DFT results

r2SCAN run on theta-tantalum nitride, isolated W solute atom finished: E_sol(W) = 0.27 eV, W solution enthalpy at saturation = 0.27 eV, W-induced volume change per dopant atom = -1.6 Å³